Simulation summary

Crystal, Space group, Method, Result
Sc3Pd2Au2, "C2/m, #12", r2SCAN, elastic constant (C11) 155 GPa; elastic constant (C12) 93.8 GPa; elastic constant (C13) 85.9 GPa; elastic constant (C22) 141 GPa; elastic constant (C23) 105 GPa; elastic constant (C33) 165 GPa
Ca2PtGe2, "C2/m, #12", r2SCAN, elastic constant (C11) 115 GPa; elastic constant (C12) 41.4 GPa; elastic constant (C13) 42.9 GPa; elastic constant (C22) 148 GPa; elastic constant (C23) 47.7 GPa; elastic constant (C33) 127 GPa
Ti2Ga3Al3, "Pmmm, #47", r2SCAN, elastic constant (C44) 60.2 GPa; elastic constant (C55) 62.2 GPa; elastic constant (C66) 69.4 GPa
Sr2SnS4, Ama2, r2SCAN+rVV10, elastic constant (C44) 18.9 GPa; elastic constant (C55) 15.9 GPa; elastic constant (C66) 21.8 GPa
LaZnBiO, "P4/nmm, #129", r2SCAN, elastic constant (C11) 139 GPa; elastic constant (C12) 30.9 GPa; elastic constant (C13) 37.8 GPa; elastic constant (C33) 76.9 GPa; elastic constant (C44) 4.6 GPa; elastic constant (C66) 32.8 GPa
SrMgSi, "Pnma, #62", r2SCAN, elastic constant (C44) 49.4 GPa; elastic constant (C55) 33.2 GPa; elastic constant (C66) 42.4 GPa
Ba3Ni6V2O8(AsO4)4, P1, r2SCAN+U, elastic constant (C44) 48.5 GPa; elastic constant (C55) 59.6 GPa; elastic constant (C66) 44.5 GPa; elastic constant (C14) -1.5 GPa; elastic constant (C15) -0.4 GPa; elastic constant (C16) 1.9 GPa
Ca2MnRh2, "Immm, #71", r2SCAN, elastic constant (C11) 126 GPa; elastic constant (C12) 82.3 GPa; elastic constant (C13) 45.2 GPa; elastic constant (C22) 142 GPa; elastic constant (C23) 42.9 GPa; elastic constant (C33) 111 GPa
AgScTe2, "P-3m1, #164", r2SCAN+rVV10, elastic constant (C11) 93.0 GPa; elastic constant (C12) 43.2 GPa; elastic constant (C13) 44.1 GPa; elastic constant (C33) 90.9 GPa; elastic constant (C44) 20.9 GPa; elastic constant (C14) 3.0 GPa
calcium magnesium metasilicate, "C2/c, #15", r2SCAN, elastic constant (C44) 67.0 GPa; elastic constant (C55) 42.5 GPa; elastic constant (C66) 61.9 GPa; elastic constant (C15) 28.5 GPa; elastic constant (C25) 8.2 GPa; elastic constant (C35) 13.6 GPa
LaNbO3(TeO3), "P-1, #2", r2SCAN, elastic constant (C11) 145 GPa; elastic constant (C12) 61.0 GPa; elastic constant (C13) 55.1 GPa; elastic constant (C22) 253 GPa; elastic constant (C23) 56.8 GPa; elastic constant (C33) 130 GPa
Ba8AgAu5, "I-4, #82", r2SCAN, elastic constant (C16) 0.0 GPa